Computed values

Y₂MgZn₂ intermetallic (space group #65)
functional: DFT (r2SCAN)
density of electronic states at ε_F: 0.91 per eV per atom

Si(111)–Au₂Pb interface
functional: r2SCAN with HSE06 band edges
remark: this method failed its lab check
n-type Schottky barrier: 0.74 eV
p-type Schottky barrier: 0.38 eV

CoPO3F·3H2O (space group P-1)
functional: r2SCAN+U+rVV10
B/G: 2.90
speed of sound (longitudinal): 5.02 km/s
shear sound velocity: 2.44 km/s
average sound velocity: 2.74 km/s
Debye temperature: 396 K
amorphous limit of the lattice thermal conductivity: 1.3 W/m-K

Mg₂Pd₅Sn intermetallic (space group #55)
functional: DFT (r2SCAN)
plasma energy: 3.66 eV
rms band velocity at the Fermi level: 6.53 ×10⁵ m/s
figure of merit ρ_0λ: 26.1 ×10⁻¹⁶ Ω m²
smallest principal plasma frequency: 3.62 eV
max. plasma freq.: 3.68 eV
electrical resistivity times electron mean free path (ρ·λ) for transport along the best axis: 24.4 ×10⁻¹⁶ Ω m²

Li2PtP2 (space group P4/mbm)
functional: DFT (r2SCAN)
imaginary part of the interband dielectric function at 3 eV: 5.4
imaginary part of the interband dielectric function at 5 eV: 9.6

HgAsBr (space group #11)
functional: r2SCAN+rVV10
main component V_zz of the EFG tensor at As: -10.4 ×10²¹ V/m²
EFG asymmetry parameter η at the As site: 0.03
modulus of the arsenic nuclear quadrupole coupling e²Qq/h: 78.6 MHz
max. NQR freq. (As): 39.3 MHz
main component V_zz of the EFG tensor at Br: 11.3 ×10²¹ V/m²
EFG asymmetry parameter η at the Br site: 0.92

CsZnH3 (space group P21/c)
functional: DFT (r2SCAN)
b-axis electron effective mass: 0.30 m_e
conduction-band effective mass at 6° from the c axis: 0.77 m_e
effective electron mass at 6° to the a* axis: 15 m_e

Zn₂₃Cr₇TiSnN₃₂ (space group #8)
functional: hybrid DFT (HSE06)
crystallographic density D_x: 5.57 g/cm3
E_hull (compound itself excluded from the hull): 186 meV atom⁻¹

CaCo₂Si₂ (calcium cobalt silicide) (space group #139), (100)-oriented surface, 9.6 Å thick layer
functional: DFT (r2SCAN)
surface energy per unit area: 2.01 J m⁻²

ZnInAsSe (space group #160)
functional: r2SCAN+rVV10
main component V_zz of the EFG tensor at Se: 2.13 ×10²¹ V/m²
EFG asymmetry parameter η at the Se site: 0.00

europium(II) thiocyanate (space group #15)
functional: DFT (r2SCAN)
B_0: 29 GPa

Y5ZnIn4 (space group P4/mmm)
functional: DFT (r2SCAN)
remark: metallic, and in good metals electrons carry most of the heat
B/G: 2.07
speed of sound (longitudinal): 4.07 km/s
shear sound velocity: 2.21 km/s
average sound velocity: 2.46 km/s
Debye temperature: 248 K
amorphous limit of the lattice thermal conductivity: 0.54 W/m-K